Computed values

r²SCAN+rVV10 with HSE06 band edges gives the 2D heterostructure PtS2/SnS (remark: this method failed a lab check: barrier for holes) a valence band discontinuity ΔE_v (positive if higher in SnS) of 1.42 eV.

r²SCAN with HSE06 band edges gives a P-for-Se substitution in Au1 Cu1 Se4 (space group P2_1/m) (site 2e at 0.57 0.25 0.63) a (0/+1) defect level above the top of the valence band of 0.10 eV, a (0/+1) defect level below the bottom of the conduction band of 0.38 eV, a (−1/0) defect level above the top of the valence band of 0.14 eV and a (−1/0) defect level below the bottom of the conduction band of 0.35 eV.

HSE gives Ba2 S8 Zr3 (space group C2/m) a computed direct gap E_g^dir of 2.52 eV and a computed band gap including spin-orbit coupling of 2.37 eV.

r²SCAN gives Hf4Cu2S (space group C2/m) a single-crystal elastic constant C46 of 11.6 GPa.

r²SCAN+rVV10 gives Po4 Sc2 Sn1 (space group C2/m) an E above hull of 45 meV per atom, an E_coh of 3.89 eV/atom, a mass per unit volume of 7.31 g cm⁻³ and a SOC-corrected formation energy of -0.689 eV/atom.

r²SCAN+rVV10 gives C12H12O6P2Pb (space group C2/c) a per-atom electron population of the occupied C(2p) states of 2.9, a mean energy of the filled carbon 2p states measured from the valence band edge of -3.72 eV, a per-atom electron population of the occupied P(3p) states of 1.3, a mean energy of the filled phosphorus 3p states measured from the valence band edge of -5.26 eV, a per-atom electron population of the occupied O(2p) states of 5.0 and a mean energy of the filled oxygen 2p states measured from the valence band edge of -2.84 eV.

r²SCAN+U predicts that Cu1 Fe1 La1 O6 (space group P1) has a per-atom electron population of the occupied La(5d) states of 1.1, a mean energy of the filled lanthanum 5d states measured from the valence band edge of -2.51 eV, a per-atom electron population of the occupied La(4f) states of 0.2, a mean energy of the filled lanthanum 4f states measured from the valence band edge of -1.56 eV, a per-atom electron population of the occupied Cu(3d) states of 9.0 and a mean energy of the filled copper 3d states measured from the valence band edge of -2.90 eV.

r²SCAN + SOC predicts that hole transport in arsenopyrite-type RuSbTe (remark: The undoped crystal's own electrons and holes change the coefficient by 10 μV/K or more up to 10¹⁸ per cm³ at 600 K and up to 10¹⁹ at 900 K, and the second set's often at heavier doping and lower temperature too. Those values hang on the gap, and on giving electrons and holes the same relaxation time. r2SCAN usually makes a gap too narrow. HSE06 gives these bands a gap of 1.05 eV) has a maximum power factor divided by relaxation time at room temperature with a Seebeck coefficient magnitude of at least 100 μV/K of 6.7 ×10¹⁰ W/(m K² s).

r²SCAN+rVV10 gives La4 P2 S1 Te1 (space group P2/m) a Re(ε) at 633 nm of 5.3 and an imaginary part of the dielectric function at 633 nm of 1.2.

r²SCAN gives As4 Mo1 (space group C2/c) a plasma energy of 1.37 eV, a Fermi velocity v_F (rms) of 3.19 ×10⁵ m/s, an electrical resistivity times electron MFP of 88.0 ×10⁻¹⁶ Ω m², an ω_p,min of 1.17 eV, an ω_p,max of 1.57 eV and a resistivity–mean free path product along the best axis of 67.7 ×10⁻¹⁶ Ω m².

r²SCAN gives the (111) surface of rock-salt ScS (space group Fm-3m) (ending in half a plane of Sc over S) a surface energy γ of 1.49 J/m².

r²SCAN+rVV10 gives As1 Ga2 Li1 Te2 (space group I-4m2) a bulk modulus K of 42 GPa.